Calculated properties

At the rVV10 level, BiSbSeTe2 (space group P2/m) shows a unit cell volume (Z = 2) of 331.5 Å³. At the SevenNet-0 (machine-learned potential) level, the Co-Pd-Ni compound Co3PdNi4 (space group C2/m) shows a unit cell volume (16 atoms) of 183.4 Å³. According to DFT (LDA), cubic HfO2 has a volume of the unit cell of 124.7 Å³ and a number of atoms in the cell of 12. At the PET-OMAD-S (machine-learned potential) level, GeSi3C6 (space group Cm) shows a unit cell volume (20 atoms) of 194.8 Å³. At the HSE06+D3 level, rock-salt BaPo shows a unit-cell volume (Z = 4) of 347.7 Å³. According to DFT (r2SCAN), manganese beryllium arsenide (Mn2BeAs2) (space group P42/nmc) has a volume of the unit cell (Z = 2) of 179.0 Å³. According to DFT (r2SCAN), MgAl2Zr7N11 (space group Cm) has a cell volume (Z = 6) of 1551 Å³. At the DFT-PBEsol level, the Cu-Ag compound Cu3Ag (space group I4/mmm) shows a volume of the conventional unit cell of 102.5 Å³ and a number of atoms in the cell of 8. At the MS-B86bl level, CoPdNi2Si4 (space group Pm) shows a unit cell volume of 99.71 Å³ and a number of atoms in the cell of 8. According to r2SCAN+rVV10, C10H8CdCl4N2 (space group P21/c) has a unit cell volume (50 atoms) of 621.0 Å³. According to r2SCAN+rVV10, the Ni-Co-Pt compound NiCo2Pt (space group P4/mmm) has a unit cell volume (4 atoms) of 47.78 Å³. At the r2SCAN+D3(BJ) level, 1T-TiSe2 (space group P-3m1) shows a unit cell volume of 65.36 Å³, a number of formula units Z of 1 and a volume per atom of 21.79 Å³. According to DFT (r2SCAN), Mg5Cu (space group P4/mmm) has a unit cell volume (6 atoms) of 120.5 Å³ and a volume per atom of 20.08 Å³. At the r2SCAN+U level, indium vanadium rhenium oxide (In4V3ReO14) (space group R-3m) shows a volume of the unit cell (hexagonal axes) of 731.9 Å³ and a number of atoms in the cell of 66. At the DFT (r2SCAN) level, Ba3TaNbCrO9 (space group P3m1) shows a volume of the conventional unit cell of 199.5 Å³ and a number of atoms in the cell of 15. According to r2SCAN+rVV10, YNi4PSe4 (space group P3) has a conventional cell volume of 1518 Å³ and a number of formula units Z of 8.